First-principles data

1. Mg₅NiRh₄ (P4/mmm, #123): r2SCAN meta-GGA hull distance 16 meV per atom, cohesive energy of the solid 3.90 eV/atom, D(EF) 0.43 per eV per atom, bare linear specific-heat coefficient γb 10.1 mJ/(mol K²), crystallographic density Dx 6.75 g cm⁻³
2. Ni₉Ga₂Te (P4/mmm, #123): r2SCAN meta-GGA hull distance 73 meV per atom, cohesive energy of the solid 4.31 eV/atom, D(EF) 0.64 per eV per atom, bare linear specific-heat coefficient γb 18.0 mJ/(mol K²), crystallographic density Dx 9.46 g cm⁻³, formation energy E_f calculated with spin–orbit coupling (SOC) -0.157 eV/atom
3. Y2Cu2SnGe (P3m1): r2SCAN meta-GGA hull distance 34 meV per atom, cohesive energy of the solid 4.55 eV/atom, D(EF) 0.12 per eV per atom, bare linear specific-heat coefficient γb 1.74 mJ/(mol K²), crystallographic density Dx 6.81 g cm⁻³, formation energy E_f calculated with spin–orbit coupling (SOC) -0.691 eV/atom
4. A15 Mo₃Al (Pm3̄n, #223): r2SCAN meta-GGA average linear thermal expansion coefficient at 300 K 5.816 ppm/K, Grüneisen γ(300 K) 1.677, Cp at 300 K 91.24 J/(mol K), entropy (298.15 K) 100.60 J/(mol K) [experiment: linear thermal expansion coefficient 7.7 10⁻⁶/K]
5. NaMn₃Br₈ (C2/m, #12): r2SCAN+U+rVV10 hull distance 41 meV per atom, D(EF) 0.48 per eV per atom, bare linear specific-heat coefficient γb 13.7 mJ/(mol K²), crystallographic density Dx 4.24 g cm⁻³
6. TaNbC₂ (R3̄m, #166): r2SCAN meta-GGA hull distance 18 meV per atom, cohesive energy of the solid 8.07 eV/atom, D(EF) 0.33 per eV per atom, bare linear specific-heat coefficient γb 3.12 mJ/(mol K²), crystallographic density Dx 11.06 g cm⁻³, formation energy E_f calculated with spin–orbit coupling (SOC) -0.664 eV/atom
7. Ca2Pd2Sb (C2/c): r2SCAN meta-GGA hull distance 34 meV per atom, cohesive energy of the solid 3.89 eV/atom, D(EF) 0.37 per eV per atom, bare linear specific-heat coefficient γb 4.35 mJ/(mol K²), crystallographic density Dx 6.12 g cm⁻³, formation energy E_f calculated with spin–orbit coupling (SOC) -0.906 eV/atom
8. NbFeRhPt (Pmmm, #47): r2SCAN meta-GGA hull distance 27 meV per atom, cohesive energy of the solid 6.04 eV/atom, D(EF) 0.34 per eV per atom, bare linear specific-heat coefficient γb 3.20 mJ/(mol K²), crystallographic density Dx 12.78 g cm⁻³, formation energy E_f calculated with spin–orbit coupling (SOC) -0.480 eV/atom
9. Ba2H3I (P-3m1), element: H: r2SCAN, harmonic upper bound over lower bound of the lowest forbidden phonon frequency range (DFT-r2SCAN, 1 if there is none) 3.34, zero-point vibrational energy (ZPVE) from the r2SCAN meta-GGA 74.0 meV per atom, r2SCAN vibrational entropy at 298 K 167.4 J/(mol K), r2SCAN mean phonon frequency ⟨ω⟩ of the H sublattice 719 1/cm, average force constant of the H atoms from the r2SCAN meta-GGA 32 N/m, RMS displacement of H along one axis at 0 K (r2SCAN) 0.1596 Å
10. Lu₅SbTe₅ (C2/m, #12): a learned potential, harmonic, on a structure that the potential relaxed and DFT didn't upper-to-lower edge frequency ratio of the lowest phonon band gap (machine-learning potential, 1 if no gap) 1, zero-point energy from a machine-learned potential 19.5 meV per atom, vibrational entropy at 298 K by a learned potential 494 J/(mol K)
11. NiPt₅Co₂ (I4/mmm, #139): PBEsol+DMFT Sommerfeld constant 170.96 mJ/(mol K²)
12. Fe₃Ni₄Zn (Pmmm, #47): r2SCAN meta-GGA hull distance 47 meV per atom, cohesive energy of the solid 4.36 eV/atom, D(EF) 0.54 per eV per atom, bare linear specific-heat coefficient γb 10.16 mJ/(mol K²), crystallographic density Dx 8.55 g cm⁻³
13. Ta₂NiPt (Pmm2, #25), external pressure of 2 GPa: PBEsol+DMFT Sommerfeld constant 10.616 mJ/(mol K²)
14. Fe₆Al₂N (P4/mmm, #123): PBEsol+DMFT Sommerfeld constant 143.10 mJ/(mol K²)
15. LiV₃Cl₈ (R3̄m, #166): r2SCAN+U+rVV10 hull distance 0.0 meV per atom, D(EF) 0.27 per eV per atom, bare linear specific-heat coefficient γb 7.6 mJ/(mol K²), crystallographic density Dx 2.87 g cm⁻³
16. CaCd2As2 (P-3m1): r2SCAN meta-GGA 50 K vibrational entropy 29.5 J/(mol K), 100 K vibrational entropy 80.5 J/(mol K), 200 K vibrational entropy 154.5 J/(mol K), 298 K vibrational entropy 201.5 J/(mol K), 600 K vibrational entropy 287.0 J/(mol K), 1000 K vibrational entropy 350.5 J/(mol K)
17. CoSn₃ intermetallic: r2SCAN meta-GGA (V_compound − V_elements)/V_elements -11.6 %, enthalpy of formation -1.168 kJ/mol, energy above the convex hull of competing phases 1.16 kJ/mol
18. ZnC (P-3m1): r2SCAN+rVV10 hull distance 85 meV per atom, cohesive energy of the solid 4.61 eV/atom, D(EF) 0.14 per eV per atom, bare linear specific-heat coefficient γb 0.68 mJ/(mol K²), crystallographic density Dx 5.05 g cm⁻³
19. HfVO4 (I41md): PBEsol+DMFT Sommerfeld constant 62.82 mJ/(mol K²)
20. Zr₄RhAl (I422, #97): r2SCAN meta-GGA hull distance 36 meV per atom, cohesive energy of the solid 5.76 eV/atom, D(EF) 0.80 per eV per atom, bare linear specific-heat coefficient γb 11.34 mJ/(mol K²), crystallographic density Dx 6.78 g cm⁻³
21. Mg6RhAg3 (P21/m): r2SCAN meta-GGA hull distance 26 meV per atom, cohesive energy of the solid 2.67 eV/atom, D(EF) 0.32 per eV per atom, bare linear specific-heat coefficient γb 7.5 mJ/(mol K²), crystallographic density Dx 5.32 g cm⁻³
22. TiPd6Bi (P4/mmm): r2SCAN meta-GGA hull distance 18 meV per atom, cohesive energy of the solid 4.38 eV/atom, D(EF) 0.48 per eV per atom, bare linear specific-heat coefficient γb 8.96 mJ/(mol K²), crystallographic density Dx 11.61 g cm⁻³, formation energy E_f calculated with spin–orbit coupling (SOC) -0.413 eV/atom
23. TmZnGa (P6₃/mmc, #194): r2SCAN meta-GGA hull distance 34 meV per atom, D(EF) 0.37 per eV per atom, bare linear specific-heat coefficient γb 2.61 mJ/(mol K²), crystallographic density Dx 8.79 g cm⁻³
24. Ca2HfO4 (Pbam): r2SCAN, quasi-harmonic to first order, at constant pressure, with the electrons' part, if any r2SCAN-calculated heat capacity Cp at 300 K 142.1 J/(mol K)
25. NdAl₂Ge₂ (P3̄m1, #164): r2SCAN meta-GGA hull distance 0.0 meV per atom, D(EF) 0.31 per eV per atom, bare linear specific-heat coefficient γb 3.70 mJ/(mol K²), crystallographic density Dx 5.25 g cm⁻³
26. Y₆In₅Ga (Cmmm, #65): r2SCAN meta-GGA hull distance 44 meV per atom, cohesive energy of the solid 3.90 eV/atom, D(EF) 0.48 per eV per atom, bare linear specific-heat coefficient γb 13.6 mJ/(mol K²), crystallographic density Dx 6.30 g cm⁻³
27. LaRu2Sb2 (I4/mmm): r2SCAN meta-GGA hull distance 102 meV per atom, cohesive energy of the solid 4.92 eV/atom, D(EF) 0.44 per eV per atom, bare linear specific-heat coefficient γb 5.20 mJ/(mol K²), crystallographic density Dx 8.81 g cm⁻³, formation energy E_f calculated with spin–orbit coupling (SOC) -0.594 eV/atom
28. Ba2GaBiO (P21/m): r2SCAN+rVV10 CV,m at 50 K 61.0 J/(mol K), CV,m at 100 K 92.0 J/(mol K), CV,m at 200 K 111.5 J/(mol K), CV,m at 298 K 118.0 J/(mol K), CV,m at 600 K 123.0 J/(mol K), CV,m at 1000 K 124.0 J/(mol K)
29. Ti3Rh (Cmcm), (001) surface, 8.8 Å film: PBEsol+DMFT Sommerfeld constant 15.120 mJ/(mol K²)
30. Ti6GaSn (Pm-3): r2SCAN meta-GGA hull distance 26 meV per atom, cohesive energy of the solid 4.59 eV/atom, D(EF) 0.87 per eV per atom, bare linear specific-heat coefficient γb 16.32 mJ/(mol K²), crystallographic density Dx 5.65 g cm⁻³, formation energy E_f calculated with spin–orbit coupling (SOC) -0.319 eV/atom
31. Fe₂Co₃ (R3̄m, #166): PBEsol+DMFT (remark: not the ground state) Sommerfeld constant 52.50 mJ/(mol K²)
32. Zr₂CrB₆ (P6/mmm, #191): r2SCAN meta-GGA hull distance 81 meV per atom, cohesive energy of the solid 6.53 eV/atom, D(EF) 0.15 per eV per atom, bare linear specific-heat coefficient γb 3.15 mJ/(mol K²), crystallographic density Dx 5.75 g cm⁻³